First-principles data

1. tetragonal Pd₃Hg in I4/mmm: r²SCAN real dielectric function ε_1(633 nm) -9.0, imaginary part of the relative permittivity at 633 nm 18